First-principles data

beryllium zinc phosphide (BeZnP4) (space group P41) was studied in DFT-r2SCAN, where its unit cell volume (24 atoms) equals 431.8 Å³.
Within DFT-r2SCAN, SnVO2 (space group R-3m) is found to have a unit cell volume (hexagonal axes, 12 atoms) of 162.4 Å³ and a volume per atom of 13.53 Å³.
strontium calcium copper sulfide (SrCaCu2S4) (space group P4/mmm) was studied in SevenNet-l3i5 (machine-learned potential), where its unit-cell volume equals 163.7 Å³ and its number of formula units Z equals 1.
CrMoO6 (space group P4mm) was studied in PET-MAD-S 1.6 (machine-learned potential), where its volume of the conventional unit cell (Z = 1) equals 109.8 Å³.
Within DFT-r2SCAN, Fe3Pd13 intermetallic (space group Amm2) is found to have a unit cell volume (32 atoms) of 465.9 Å³.
C2H6Br5SeTa (space group Cmc21) was studied in PET-OMAD-S+D3(BJ) (machine-learned potential), where its cell volume equals 1081 Å³ and its number of atoms in the cell equals 60.
CsLiTeO4 (space group I-4) was studied in DFT (LDA), where its cell volume V (14 atoms) equals 265.7 Å³.
yttrium scandium gallium oxide (YSc5Ga6O18) (space group P3) was studied in DFT-PBEsol, where its conventional cell volume (30 atoms) equals 332.2 Å³.
nickel(II) niobate (space group Cmmm) was studied in DFT-PBEsol (remark: not the ground state), where its volume of the unit cell equals 399.6 Å³ and its number of atoms in the cell equals 36.
ScMnAu2 intermetallic (space group P4/mmm) was studied in MS1 (remark: not the ground state), where its unit cell volume (4 atoms) equals 71.22 Å³ and its volume per atom equals 17.81 Å³.
titanium platinum nickel germanide (Ti4Pt3NiGe4) (space group R3m) was studied in DFT-PBEsol, where its volume of the conventional unit cell (hexagonal axes, 36 atoms) equals 598.0 Å³.
Within PET-OMat-S (machine-learned potential), K2MgCl2Br2 (space group I4/mmm) is found to have a volume of the unit cell (Z = 2) of 421.8 Å³.
TaW2Ti (space group Pmmm) was studied in DFT-PBEsol, where its cell volume (4 atoms) equals 64.28 Å³.
Within HSE12s, Ag2CdGeS3Se (space group Cm) is found to have a volume of the unit cell of 384.8 Å³, a number of formula units Z of 2 and a volume per atom of 24.05 Å³.
Hg8SSeTe6 (space group Pmm2) was studied in Stillinger-Weber (force field), where its unit-cell volume (16 atoms) equals 508.0 Å³ and its volume per atom equals 31.75 Å³.
chlorargyrite (silver(I) chloride) was studied in DFT-PBEsol, where its volume of the conventional unit cell (8 atoms) equals 160.2 Å³.
cesium strontium cadmium bromide (Cs2SrCdBr6) (space group Fm-3m) was studied in DFT-r2SCAN, where its conventional cell volume equals 1519 Å³, its number of atoms in the cell equals 40 and its volume per atom equals 37.96 Å³.
Within DFT-r2SCAN, titanium tantalum molybdenum carbide (Ti2TaMoC4) (space group Cm) is found to have a unit-cell volume (16 atoms) of 167.6 Å³.
Ni9Fe2Sn intermetallic (space group Immm) was studied in PET-OMat-S (machine-learned potential), where its unit cell volume equals 279.7 Å³, its number of atoms in the cell equals 24 and its volume per atom equals 11.66 Å³.
Within DFT-r2SCAN, Mn3Co6Ge2Te (space group Immm) is found to have a cell volume V of 292.6 Å³, a number of formula units Z of 2 and a volume per atom of 12.19 Å³.
Within DFT-PBEsol, niobium nickel silicide (NbNiSi) (space group P4/nmm) is found to have a cell volume of 79.92 Å³ and a number of atoms in the cell of 6.
ordered AlP0.5As0.5 (space group I-42d) was studied in SevenNet-0 (machine-learned potential), where its unit cell volume equals 353.9 Å³ and its number of atoms in the cell equals 16.
Within DFT-PBE, WGeSi2O8 (space group Pm) is found to have a conventional cell volume of 111.2 Å³, a number of formula units Z of 1 and a volume per atom of 9.269 Å³.
RuNiAl2 intermetallic (space group P4/mmm) was studied in MACE-MPA-0 (machine-learned potential), where its cell volume V equals 51.62 Å³ and its number of atoms in the cell equals 4.
Within DFT-PBEsol, Co2PdSiO4 (space group Fmm2) is found to have a unit-cell volume of 362.3 Å³ and a number of atoms in the cell of 32.
Within mBEEF, ScNi4Cu intermetallic (space group F-43m) is found to have a volume of the unit cell (24 atoms) of 293.2 Å³ and a volume per atom of 12.22 Å³.
Within DFT-r2SCAN, lead zinc sulfide (PbZn3S4) (space group P-43m) is found to have a cell volume of 184.5 Å³ and a number of formula units Z of 1.
sodium iron arsenide (NaFe4As12) (space group Im-3) was studied in DFT-PBE, where its unit cell volume equals 583.8 Å³ and its number of atoms in the cell equals 34.
In8P3NAs4 (space group R3m) was studied in DFT-r2SCAN, where its conventional cell volume (hexagonal axes, 48 atoms) equals 1229 Å³.
Within DFT-PBEsol, IrPd2NiGe2 (space group P-4m2) is found to have a unit cell volume (Z = 1) of 85.73 Å³ and a volume per atom of 14.29 Å³.
cesium bismuth hafnium sulfide (CsBiHf2S6) (space group C2/m) was studied in r2SCAN+rVV10, where its unit cell volume equals 1250 Å³ and its number of atoms in the cell equals 40.
strontium dialuminate (space group C2/c) was studied in DFT-HSE06, where its cell volume V (48 atoms) equals 628.8 Å³.